{"formula": "GaN (gallium nitride)", "case": "Zr_Ga center", "xc": "a hydrogen-like model (on r2SCAN's band mass)", "remark": "a hydrogen-like estimate", "donor ionisation energy E_C − E_D calculated with HSE06 [eV]": 0.03, "deepest defect energy level above the VBM or below the CBM, whichever is closer (DFT-HSE06) [eV]": 0.03}
{"formula": "In2 O5 Sn1", "sg": "Pnma", "case": "Ir_In center", "xc": "the study of a defect in HSE06 (with r2SCAN's lattice and size correction)", "donor ionisation energy E_C − E_D calculated with HSE06 [eV]": 0.25, "deepest defect energy level above the VBM or below the CBM, whichever is closer (DFT-HSE06) [eV]": 1.03}
{"formula": "LiCaCd3InO6", "sg": "C2", "case": "O vacancy", "xc": "the study of a defect in HSE06 (with r2SCAN's lattice and size correction)", "donor ionisation energy E_C − E_D calculated with HSE06 [eV]": 0.17, "ΔE between deepest V_anion level and nearest band edge (HSE06) [eV]": 0.24}
{"formula": "moissanite-6H (silicon carbide)", "case": "vanadium atom occupying a silicon lattice site", "xc": "the study of a defect in HSE06 (with r2SCAN's lattice and size correction)", "donor ionisation energy E_C − E_D calculated with HSE06 [eV]": 1.75, "HSE06 acceptor ionisation energy of the defect, measured from the top of the valence band [eV]": 2.04, "deepest defect energy level above the VBM or below the CBM, whichever is closer (DFT-HSE06) [eV]": 1.16}